rhombohedral Li2CaCu2As2 (R-3m, no. 166) by GGA-PBEsol → cell volume V (hexagonal axes, 21 atoms) 342.9 Å³